Computed values

DFT-r2SCAN run on PbHfO3 (lead hafnate) (Pbam) finished: energy above hull = 19 meV/atom, cohesive energy = 6.30 eV/atom, density = 10.22 g/cm³, formation energy with spin-orbit coupling = -2.695 eV/atom
DFT-r2SCAN run on HfTa2P (Cmcm) finished: quadrupole coupling size (Ta) = 1148 MHz, highest NQR line (Ta) = 226 MHz, field gradient Vzz (P) = 1.40 ×10²¹ V/m², field gradient's asymmetry (P) = 0.52
r2SCAN with HSE06 band edges run on Al4SnO7 (Pmn21), Sn self-interstitial, defect formation energy minimized over growth conditions (remark: further charges may be stable) finished: formation energy with Fermi level in mid gap = 2.61 eV
DFT-r2SCAN run on CuSn2As3 (Cc) finished: bulk modulus = 63 GPa
DFT-HSE06 run on Fr2BrCl (R-3m) finished: computed least direct gap = 5.26 eV, computed band gap with spin-orbit coupling = 4.96 eV, computed least direct gap with spin-orbit coupling = 5.05 eV
DFT-r2SCAN run on stannite Cu2ZnSiTe4 (I-42m), under 6 GPa (remark: without LO-TO splitting) finished: highest zone-center phonon = 383 cm-1
DFT-r2SCAN run on Ca2GdO3 (P-3m1) finished: volume = 14 Å³/atom
DFT (LDA) run on Ni5CdP (P4/mmm), on the lattice of Ni5InP finished: density of states within about 0.2 eV of the Fermi level = 0.747 states/eV per atom
r2SCAN+U and HSE06 run on CaLa2FeO6 (C2/m) finished: highest polar longitudinal frequency = 709 cm-1
r2SCAN with HSE06 band edges run on ZnSnP14 (Pnma), substitutional C impurity at the P site, crystallographic site 8d, x/a = 0.02, y/b = 0.58, z/c = 0.85 finished: emission width at 300 K (electron capture at charge 0) = 0.31 eV
DFT-r2SCAN run on Nb3Cr2Ru (P4/mmm) finished: field gradient Vzz (Cr) = 1.37 ×10²¹ V/m², field gradient's asymmetry (Cr) = 0.00, quadrupole coupling size (Cr) = 4.98 MHz, highest NQR line (Cr) = 2.49 MHz, field gradient Vzz (Ru) = -2.29 ×10²¹ V/m², field gradient's asymmetry (Ru) = 0.00
r2SCAN+rVV10 run on C18H24CuN6O10 (P-1) finished: other spins edge below the valence band top = 0.47 eV, other spins edge above the conduction band bottom = 1.36 eV
r2SCAN+rVV10 run on In0.7Sn0.25Ge0.05O1.65 glass (remark: a learned potential made the glass) finished: Cahill-Pohl minimum thermal conductivity at 300 K = 0.89 W/(m K), Cahill-Pohl minimum thermal conductivity at high temperature = 0.99 W/(m K), longitudinal speed of sound = 4.97 km/s, transverse speed of sound = 2.51 km/s
DFT-r2SCAN run on Zr4CoGa3 (Pmm2) finished: elastic constant (C11) = 153 GPa, elastic constant (C12) = 123 GPa, elastic constant (C13) = 73.3 GPa, elastic constant (C22) = 178 GPa, elastic constant (C23) = 64.5 GPa, elastic constant (C33) = 245 GPa
r2SCAN+U run on Rb3CuF5 (P4/mbm) finished: site moments (Cu) = 0.75 μB
r2SCAN with HSE06 band edges run on YCuSe2 (C2/m), Y self-interstitial, defect formation energy minimized over growth conditions (remark: further charges may be stable) finished: formation energy with Fermi level in mid gap = 3.55 eV
DFT-PBEsol run on InGa2P2As (I-4m2) finished: bulk modulus = 73 GPa
HSE12s run on Ta2Fe7NiRh2 (Pm), two widely spaced dopants (remark: doubtful: it includes the strain energy of another functional's geometry) finished: interaction energy of the pair (negative for attraction) = -0.212 eV
DFT-r2SCAN run on Ba2MgAg6In (C2/m) finished: states at the Fermi level = 0.46 per eV per atom
DFT-r2SCAN run on Ag4Zn2Al (Cmmm) finished: absorption of a small sphere in water (400 to 700 nm) = 17 μm²/μm³, absorption of a small sphere in water (700 to 1350 nm) = 3.2 μm²/μm³
DFT-HSE06 run on BaSn2 (P63/mmc) finished: computed band gap = 0.0 eV
r2SCAN+U+rVV10 run on Cs3PbMn2Cl9 (P-3m1) finished: electron mass (in the ab plane) = 0.75 m_e, electron mass (along c) = 1.1 m_e
DFT-r2SCAN run on CsKNbVN4 (F-43m), 1 + 1 superlattice finished: electron effective mass = 0.34 m_e
r2SCAN+rVV10 run on LiBaLaTe3 (Cmcm) finished: energy above hull = 0.0 meV/atom, cohesive energy = 4.39 eV/atom, density = 5.35 g/cm³, formation energy with spin-orbit coupling = -1.785 eV/atom
HSE06+BSE run on HfSn3O8 (P-4m2), -1.5% strain along [001], no Poisson relaxation finished: refractive index at 589 nm with excitons = 1.958
r2SCAN+U run on Tl2Ni2O5 (P4/mmm) finished: interband ε2 (0.5 eV) = 2.6, interband ε2 (0.75 eV) = 3.8, interband ε2 (1 eV) = 2.7, interband ε2 (1.25 eV) = 4.3, interband ε2 (1.5 eV) = 5.6, interband ε2 (2 eV) = 4.5
DFT-r2SCAN run on Cu2ZnGeTe4 (Pmn21) finished: density = 5.93 g/cm³, energy above competing phases = 18 meV/atom, cohesive energy = 3.00 eV/atom [expt.: Cu2ZnGeTe4 (stannite, I-42m): density = 6.067 g/cm³ (300 K, X-ray)]
r2SCAN+rVV10 run on C21H16O3 (P21) finished: hole mass (along b) = 6.9 m_e, hole mass (along a) = 7.4 m_e
DFT-PBEsol run on RbScTl2I6 (R3), substitutional Mg impurity at the Tl site (site 1 of 2), 1/6 substitution finished: substitution energy = 0.0 eV
r2SCAN+rVV10 run on LaCuSb2 (P4/nmm), neutral Sb vacancy, site 2b at 0.75 0.25 0.5, Sb-rich finished: unrelaxed formation energy = 1.43 eV, change of net moment = 0.0 μB
DFT-r2SCAN run on RbScO2 (R-3m), absolute temperature 600 K finished: frequency below which heat is carried in 100 nm grains (50%) = 115 cm-1, frequency below which heat is carried in 100 nm grains (90%) = 334 cm-1
DFT-HSE06 run on Ba2BiScO6 (Fm-3m) finished: computed band gap = 3.5 eV